Simulation summary

crystal, functional, work of separation W_sep [J/m²], shortest interatomic distance across the interface [angstrom], contact potential difference (CPD) [eV]
Yb(100)/Ir₃Si₄(100) interface, r2SCAN+rVV10, 2.81, 2.83, -2.05